r2SCAN predicts that hexagonal Sr7H12Br2 (P-6, No. 174) has a mean Sr Bader volume of 18.9 Å³, a mean H Bader volume of 12.6 Å³ and a mean Br Bader volume of 33.2 Å³.

r2SCAN+rVV10 gives tetragonal Ba2PtBi5 (I4mm, No. 107) a mean Ba Bader volume of 28.8 Å³, a mean Pt Bader volume of 31.6 Å³ and a mean Bi Bader volume of 36.9 Å³.

r2SCAN predicts that SrZrNi2As2 (P63/mmc) has a mean Sr Bader volume of 18.9 Å³, a mean Zr Bader volume of 13.8 Å³, a mean Ni Bader volume of 15.9 Å³ and a mean As Bader volume of 23.4 Å³.

r2SCAN gives monoclinic BaCu3Sb2 (C2/m, No. 12) a mean Ba Bader volume of 28.2 Å³, a mean Cu Bader volume of 14.7 Å³ and a mean Sb Bader volume of 31.1 Å³.